Within MACE-MPA-0 (machine-learned potential), Ba3C [No. 193] is found to have a unit cell volume of 366.5 Å³ and a number of atoms in the cell of 8. Within r²SCAN, BeZnTe2 [No. 122] is found to have a cell volume (16 atoms) of 406.7 Å³ and a volume per atom of 25.42 Å³. Within r2SCAN+rVV10, C18H22Br4Hg2S2 [P-1] is found to have a unit cell volume (48 atoms) of 579.4 Å³. Within PBEsol, europium monosulfide [No. 225] is found to have a volume of the unit cell (Z = 4) of 186.5 Å³ and a volume per atom of 23.31 Å³.